crystal; space group; case; functional; remark; result
Ti7CuAl6; P2/m; neutral point defect O_i, 28-atom supercell, referenced to the pure elements; r2SCAN+rVV10; doubtful: it includes the strain energy of another functional's geometry; E_form -3.84 eV
ScNi4Cu2; I4/mmm; -; DFT-r2SCAN; -; "ε″ (interband, 0.5 eV) 101; ε″ (interband, 0.75 eV) 58; ε″ (interband, 1 eV) 51; ε″ (interband, 1.25 eV) 44; ε″ (interband, 1.5 eV) 33; ε″ (interband, 2 eV) 25"